Calculated properties

Bi3SbGa2Te9 (Cm), sheet, 1 layer by rVV10 → cleaving energy 0.40 J/m^2